DFT results

Q: What does BEEF-vdW give for Sc2InN3 [C2/m]?
A: The volume of the conventional unit cell is 290.6 Å³, the number of formula units Z is 4 and the volume per atom is 12.11 Å³.

Q: What does MACE-MPA-0 (machine-learned potential) give for CoAs [No. 62]?
A: The volume of the conventional unit cell is 107.9 Å³ and the number of atoms in the cell is 8.

Task: estimate the PBE result for hcp Mg [No. 194].
Answer: volume of the conventional unit cell 45.69 Å³ and number of atoms in the cell 2

Task: estimate the r²SCAN result for Mo₄Hf₉B [No. 194].
Answer: volume of the conventional unit cell (Z = 2) 535.4 Å³